compound	space group	system	theory	calculated minimum direct band gap [eV]
Al₂PAs	P3m1	in the Ga₂PAs lattice	PBEsol0	3.550